{"formula": "1T-TiSe₂", "case": "2D sheet, 5 monolayers", "xc": "DFT (LDA)", "cleavage energy [J/m²]": 0.33}